First-principles data

crystal  symmetry  method  remark  D(E) averaged from about 0.2 eV below to about 0.2 eV above E_F [states/eV per atom]
tin lead silicide Sn2Pb3Si3  Amm2  LDA  doubtful: the k-mesh, or the interpolation on it, may be too coarse  0.145
MgHf3As4  Pm-3m  WC  -  0.310